crystal & symmetry & system & method & remark & result & measured \\
\hline
amorphous 77.7SiO$_2$–16MgO–6.4Y$_2$O$_3$ (mol%) & - & - & r²SCAN+rVV10 & a learned potential made the glass & material density 2.81 g/cm^3 & - \\
Mo$_2$Rh$_2$Pt$_5$ & No. 12 & (1 0 0) slab, t$_{film}$ = 8.2 Å & DFT-PBEsol & - & surface energy γ 2.51 J m-2 & - \\
ordered Mg$_{0.5}$Zn$_{2.5}$Ag$_2$ & No. 123 & - & DFT-r2SCAN & - & shear modulus of elasticity 26.4 GPa; Young's modulus (Y) 72.2 GPa; Poisson's ratio 0.37; D$_{calc}$ 8.23 g/cm^3; inverse volume compressibility 91.7 GPa; universal anisotropy factor A$_U$ 12 & - \\
Mn2NbSe6 & C2/m & - & r²SCAN with spin–orbit coupling & - & magnetocrystalline anisotropy K 0.10 MJ/m³; MAE 0.041 meV per magnetic atom; μ₀H_K 0.62 T; magnetic hardness parameter √(K/(μ₀M_s²)) 0.87; theoretical maximum energy product 33 kJ/m³; spin-only saturation magnetization μ₀M_s 0.41 T & - \\
ordered Mg$_{0.2}$Cd$_{0.8}$Se & No. 119 & - & DFT-r2SCAN & - & D$_{calc}$ 5.095 g/cm^3; avg. NN distance r$_{NN}$ 2.632 Å; lattice parameter along the a axis 4.316 Å; lattice parameter c 30.40 Å; mean distance between the selenium site and the 4 closest atoms 2.640 Å & - \\
AgCuGa$_4$ & No. 123 & - & BEEF-vdW & - & V/N 19.3 Å³ per atom & - \\
ZrTi$_2$Pt$_3$Si$_3$ & No. 156 & (0001) biaxial strain, ε = +1% & DFT-r2SCAN & - & lowest zone-center optical phonon frequency (negative if imaginary) 74.21 cm⁻¹; mean clamped-ion dielectric constant 16.09; long-wavelength index of refraction (isotropic average) 4.012 & - \\
Nb2FeRuSb2 & Pm & - & r²SCAN with spin–orbit coupling & - & spin-splitting energy ΔE (VB) 0.00 meV; spin-orbit-induced spin splitting in the conduction band 0.00 meV & - \\
CrGeTe$_3$ & No. 43 & - & DFT-HSE06 & - & computed E$_{gap}$ 0.39 eV & CrGeTe3 (phase not stated): band gap 0.86 eV (77 K, at surface of bulk sample, scanning tunnelling spectroscopy) \\
Ti$_6$Sn$_2$O & No. 139 & - & DFT-r2SCAN & elastically unstable & elastic stiffness C11 246 GPa; elastic stiffness C12 33.6 GPa; elastic stiffness C13 101 GPa; elastic stiffness C33 181 GPa; elastic stiffness C44 70.4 GPa; elastic stiffness C66 -4.4 GPa & - \\
TaMn$_2$Pt$_9$ & No. 123 & (1 1 1) slab & DFT-r2SCAN & - & electron work function 4.79 eV & - \\
CdBe$_2$Se$_3$ & No. 43 & - & r²SCAN+rVV10 & - & highest principal lattice thermal conductivity (LTC) at 300 K from an r2SCAN phonon BTE calculation 6.89 W/m·K & - \\
La$_2$Ag$_2$O$_2$TeSe & No. 99 & Se vacancy & r²SCAN with HSE06 band edges & - & ZPL position for electron capture by a center of charge +1 1.71 eV; reorganisation energy λ for electron capture by a centre of charge +1 0.40 eV; mean energy of the phonons coupled to electron capture by a center of charge +1 15 meV; Huang–Rhys factor (lower bound) for electron capture in the +1 charge state 27.4; classical CC-diagram barrier to nonradiative electron trapping by a defect of charge +1 1.08 eV; PL band maximum ħω_max for radiative capture of a CBM electron in charge state +1 1.31 eV & - \\
Ca2In3GaTe8 & Pm & +2.4% biaxial strain in the (010) plane & PET-OMat-S (machine-learned potential) & - & V/N 35.8 Å³ per atom & - \\
Ca$_2$YAu$_3$ & No. 65 & - & DFT-r2SCAN & - & elastic stiffness C11 105 GPa; elastic stiffness C12 49.4 GPa; elastic stiffness C13 51.0 GPa; elastic stiffness C22 95.4 GPa; elastic stiffness C23 45.9 GPa; elastic stiffness C33 99.0 GPa & - \\
Cu$_2$Ge & No. 62 & - & DFT-r2SCAN & - & bare intraband plasma frequency ħω_p 6.82 eV; unscreened plasma energy (minimum over polarisation directions) 6.00 eV; lowest plasmon energy 16.45 eV; −ε′/ε″ (633 nm) 1.4; solar energy absorption of an opaque layer 24 %; visible light transmittance of a 10 nm film 27 % & - \\
amorphous Ti64Y36 oxide & - & - & r²SCAN+rVV10 & a learned potential made the glass; this method failed its lab check; its conductivities tend to be low & thermal conductivity (Allen-Feldman, 600 K) 1.25 W/m·K & - \\
ordered Mg$_{0.75}$Cd$_{0.25}$O & No. 47 & - & DFT-HSE06 & - & computed E$_g$^dir 4.374 eV & - \\
KVOF$_4$ & No. 14 & - & DFT-r2SCAN & - & specific heat at constant volume at 298 K 0.774 kJ/(kg K) & - \\
Cd$_3$Hg$_3$Se$_2$Te$_4$ & No. 8 & +1.2% strain applied along the [010] axis & DFT-r2SCAN & - & computed E$_{gap}$ 0.24 eV & - \\
SrB$_4$S$_7$ & No. 31 & - & DFT-r2SCAN & - & compression modulus 71 GPa & - \\
Bi$_6$AmO$_{12}$ & No. 148 & - & DFT-r2SCAN & - & Am atomic magnetic moment μ(Am) 3.50 μ_B & - \\
Zr2N & P42/mnm & (201) surface & DFT-r2SCAN & - & electron work function 2.97 eV & - \\
HoPtSi & Pnma & - & DFT-r2SCAN & - & V/N 18.3 Å³ per atom & - \\
Zr2Ir & I4/mmm & - & DFT-HSE06 & - & lowest zone-center optical phonon frequency (negative if imaginary) 127.4 cm⁻¹ & - \\
NbPd$_9$Bi$_2$ & No. 123 & - & DFT-r2SCAN & - & ε$_2$^inter(0.5 eV) 50; ε$_2$^inter(0.75 eV) 53; ε$_2$^inter(1 eV) 44; ε$_2$^inter(1.25 eV) 39; ε$_2$^inter(1.5 eV) 39; ε$_2$^inter(2 eV) 34 & - \\
Zr$_6$P$_2$N & No. 12 & - & DFT-r2SCAN & - & ω$_p$ 2.89 eV; root-mean-square Fermi velocity 3.27 ×10⁵ m/s; ρ$_{0λ}$ product 20.2 ×10⁻¹⁶ Ω m²; lowest plasma frequency ω$_p$ 2.06 eV; ω$_p$,max 3.65 eV; ρ$_{0λ}$ along the best axis 12.8 ×10⁻¹⁶ Ω m² & - \\
Al$_3$O$_3$N & No. 166 & - & DFT-r2SCAN & - & Pugh ratio (K/G) 1.56; P-wave velocity V$_P$ 10.8 km s⁻¹; shear-wave speed c$_s$ 6.33 km s⁻¹; mean sound velocity v$_m$ 7.02 km s⁻¹; Debye temperature T$_D$ 1002 K; minimum phonon thermal conductivity 3.0 W/m·K & - \\
GeNF & No. 36 & - & r²SCAN+rVV10 & - & conduction-band mass along the layers 0.28 m0; m$_e$* (DOS) 0.38 m0; effective DOS N$_c$ (T = 300 K) 5.9e+18 cm^-3; energy difference between the first and second conduction bands 1.69 eV; hole effective mass 1.8 m0; in-plane hole effective mass m*$_h$,∥ 1.4 m0 & - \\
Rh$_2$In$_3$ & No. 164 & - & DFT-PBEsol & - & E$_f$ -0.37 eV/atom & - \\
Sc$_5$HfAl$_4$ & No. 123 & - & DFT-r2SCAN & - & ⟨q$_{Bader}$⟩(Sc) 1.27 e; ⟨q$_{Bader}$⟩(Hf) -0.98 e; ⟨q$_{Bader}$⟩(Al) -1.34 e & - \\
SrCaAgGa & Amm2 & - & DFT-r2SCAN & - & ω$_p$ 3.87 eV; root-mean-square Fermi velocity 4.28 ×10⁵ m/s; ρ$_{0λ}$ product 16.4 ×10⁻¹⁶ Ω m²; lowest plasma frequency ω$_p$ 2.74 eV; ω$_p$,max 4.72 eV; ρ$_{0λ}$ along the best axis 11.2 ×10⁻¹⁶ Ω m² & - \\